Calculations on MgGa2SnN4 [I-42m] with the Bethe-Salpeter equation for an X-ray absorption spectrum (on r2SCAN's bands) yield a Bethe–Salpeter N 1s photoabsorption cross section at the lowest-energy peak of 2.11 Mb.